DFT results

When recoil-free γ-ray resonance absorption by neptunium-237 in NpPt5Si (P4/mmm, no. 123) is calculated with r²SCAN, the δIS (Np, rel. to NpAl2) is -20 mm/s.
When recoil-free γ-ray resonance absorption by neptunium-237 in Ba2CrNpS6 (C2/m, no. 12) is calculated with r²SCAN, the δIS (Np, rel. to NpAl2) is -18 mm/s.
We ran r²SCAN on recoil-free γ-ray resonance absorption by neptunium-237 in Na3Pb2NpS6 (C2/m, no. 12) and found that its δIS (Np, rel. to NpAl2) is -19 mm/s.
We ran r²SCAN on the 237Np Mössbauer spectrum of Rb2NpSi3O9 (P63/m) and found that its δIS (Np, rel. to NpAl2) is -9 mm/s.
We ran r²SCAN on recoil-free γ-ray resonance absorption by neptunium-237 in SrNpO2(SeO3)2 (P-1, no. 2) and found that its δIS (Np, rel. to NpAl2) is -47 mm/s.
When recoil-free γ-ray resonance absorption by neptunium-237 in Na2UNpO6 (P21/c, no. 14) is calculated with r²SCAN, the δIS (Np, rel. to NpAl2) is -37 mm/s.
We ran r²SCAN on recoil-free γ-ray resonance absorption by neptunium-237 in CdIn2NpCl8 (P2/m, no. 10) and found that its δIS (Np, rel. to NpAl2) is -3 mm/s.